DFT results

SrAu6Ga2 (C2/m, monoclinic) | DFT (r2SCAN) | ΔE_hull 63 meV atom⁻¹ | atomization energy per atom 3.46 eV/atom | total DOS at the Fermi energy 0.30 per eV per atom | bare linear specific-heat coefficient γb 6.39 mJ/(mol K²) | theoretical density 12.54 g/cc | formation energy E_f calculated with spin–orbit coupling (SOC) -0.350 eV/atom
Pb2CuAuO4 (P4/mmm, tetragonal), keeping the Ba2CuAuO4 lattice | PBEsol+DMFT (remark: doubtful: the run may have ended in a false, metastable or unconverged electronic or spin state) | electronic specific heat coefficient 12.408 mJ/(mol K²)
Pd3Se4 (C2/m, monoclinic) | DFT (r2SCAN) | ΔE_hull 46 meV atom⁻¹ | atomization energy per atom 3.52 eV/atom | total DOS at the Fermi energy 0.41 per eV per atom | bare linear specific-heat coefficient γb 6.79 mJ/(mol K²) | theoretical density 7.65 g/cc
MgRh2Ga (P4/mmm, tetragonal) | DFT (r2SCAN) | ΔE_hull 19 meV atom⁻¹ | atomization energy per atom 4.57 eV/atom | total DOS at the Fermi energy 0.27 per eV per atom | bare linear specific-heat coefficient γb 2.56 mJ/(mol K²) | theoretical density 8.86 g/cc
Y11Ni4Ge6 (C2/m, monoclinic) | DFT (r2SCAN) | ΔE_hull 2 meV atom⁻¹ | atomization energy per atom 4.96 eV/atom | total DOS at the Fermi energy 0.58 per eV per atom | bare linear specific-heat coefficient γb 28.8 mJ/(mol K²) | theoretical density 5.77 g/cc
ZrTiNi4 (F-43m) | DFT (r2SCAN) | ΔE_hull 94 meV atom⁻¹ | atomization energy per atom 5.20 eV/atom | total DOS at the Fermi energy 1.04 per eV per atom | bare linear specific-heat coefficient γb 14.70 mJ/(mol K²) | theoretical density 7.95 g/cc
HfFeAlH (C2/m, monoclinic), double counting: fixed, bands: r2scan, kelvin: 600 | r2SCAN+DMFT at 600 K with a fixed double counting | spectral weight on magnetic ions normalised to the total at the poorer edge of the DMFT energy gap, assigned 0 if there is no gap or a broad band sets it 0.00 % | electronic heat capacity coefficient by DMFT 25.2 mJ/(mol K²)
FeCoPd2 (P4/mmm, tetragonal) | DFT (r2SCAN) | ΔE_hull 68 meV atom⁻¹ | atomization energy per atom 4.48 eV/atom | total DOS at the Fermi energy 0.44 per eV per atom | bare linear specific-heat coefficient γb 4.12 mJ/(mol K²) | theoretical density 10.13 g/cc
Cu2MgSiSe4 (Pmn21, orthorhombic) | r2SCAN, quasi-harmonic to first order, at constant pressure, with the electrons' part, if any | r2SCAN isobaric heat capacity at 300 K 186.4 J/(mol K)
LaFeCuAl5 (Imm2) | PBEsol+DMFT | electronic specific heat coefficient 12.840 mJ/(mol K²)
ScV3O9 (C2/c, monoclinic) | DFT (r2SCAN) | phonon entropy at 50 K 30 J/(mol K) | phonon entropy at 100 K 83 J/(mol K) | phonon entropy at 200 K 186 J/(mol K) | phonon entropy at 298 K 272 J/(mol K) | phonon entropy at 600 K 458 J/(mol K) | phonon entropy at 1000 K 611 J/(mol K)
Y3Sc3CuTe2 (P-62m, hexagonal) | DFT (r2SCAN) | ΔE_hull 12 meV atom⁻¹ | atomization energy per atom 4.41 eV/atom | total DOS at the Fermi energy 1.07 per eV per atom | bare linear specific-heat coefficient γb 22.59 mJ/(mol K²) | theoretical density 5.41 g/cc | formation energy E_f calculated with spin–orbit coupling (SOC) -0.756 eV/atom
La3Pd2Al4 (C2/m, monoclinic) | DFT (r2SCAN) | ΔE_hull 91 meV atom⁻¹ | atomization energy per atom 4.47 eV/atom | total DOS at the Fermi energy 0.71 per eV per atom | bare linear specific-heat coefficient γb 15.12 mJ/(mol K²) | theoretical density 5.76 g/cc
Al5As4Sb (I-4m2) | PET-OMAD-S (machine-learned potential) | lowest ω_opt(Γ) (< 0 if imaginary) 58.07 cm-1 | mean linear expansion coefficient α at 300 K 2.753 ×10⁻⁶ K⁻¹ | Grüneisen constant γ at 300 K 0.335 | Cp(300 K) 223.2 J/(mol K) | absolute entropy at 298.15 K 301.1 J/(mol K)
β-brass (CuZn) (Pm-3m) | DFT (r2SCAN) | constant-volume heat capacity (Cv, 50 K) 16.2 J/(mol K) | constant-volume heat capacity (Cv, 100 K) 34.2 J/(mol K) | constant-volume heat capacity (Cv, 200 K) 45.0 J/(mol K) | constant-volume heat capacity (Cv, 298 K) 47.6 J/(mol K) | constant-volume heat capacity (Cv, 600 K) 49.2 J/(mol K) | constant-volume heat capacity (Cv, 1000 K) 49.6 J/(mol K) [experimental value: heat capacity = 49.2 J/(mol K) (298 K)]
FePt5 (Cmmm, orthorhombic) | DFT (r2SCAN) | ΔE_hull 0.0 meV atom⁻¹ | atomization energy per atom 5.73 eV/atom | total DOS at the Fermi energy 0.71 per eV per atom | bare linear specific-heat coefficient γb 10.08 mJ/(mol K²) | theoretical density 19.16 g/cc | formation energy E_f calculated with spin–orbit coupling (SOC) -0.206 eV/atom